Formula & Symmetry & Method & Remark & Result \\
\hline
RuIr2 & P-3m1 & r2SCAN & - & cell volume 41.91 Å³; number of formula units Z 1; volume per atom 13.97 Å³ \\
YbAcBe$_2$Si$_2$ & P6$_3$/mmc & r2SCAN & - & cell volume (12 atoms) 239.4 Å³; volume per atom 19.95 Å³ \\
TiBiFe2O6 & R3 & PBE & not the ground state & unit cell volume (hexagonal axes, 30 atoms) 359.7 Å³ \\
VCl$_2$·2H$_2$O & C2/m & PBE & - & volume of the conventional unit cell (18 atoms) 242.5 Å³ \\
La$_2$GaN$_3$ & C2/c & PBEsol & - & volume of the conventional unit cell (Z = 8) 728.4 Å³; volume per atom 15.17 Å³ \\
NbBr4 & C2/m & PET-MAD-S 1.6+D3(BJ) (machine-learned potential) & - & unit cell volume 578.6 Å³; number of formula units Z 4 \\
V$_2$ReN$_2$ & I4/mmm & r2SCAN & - & unit-cell volume (10 atoms) 98.20 Å³ \\
α-Ti & P6$_3$/mmc & PET-OMat-S (machine-learned potential) & - & volume of the unit cell 34.66 Å³; number of atoms in the cell 2; volume per atom 17.33 Å³ \\